DFT results

Compound  Space group  Case  Functional  Remark  Result
BaTe  P63/mmc, #194  K dopant on a Ba site  HSE06  further charges may be stable  transition level above valence band (0/-1) 0.04 eV; transition level below conduction band (0/-1) 1.97 eV
La3AgO6  P2/m, #10  Cl dopant on an O site, Wyck. 4o, x/a = 0.14, y/b = 0.25, z/c = 0.83  DD-RSH-CAM  -  transition level above valence band (+1/0) 2.12 eV; transition level below conduction band (+1/0) 1.31 eV; transition level above valence band (0/-1) 2.57 eV; transition level below conduction band (0/-1) 0.86 eV